Calculated properties

r2SCAN+SOC run on Ti2WCu (P4/mmm) finished: unit cell volume = 60.67 Å³, number of atoms in the cell = 4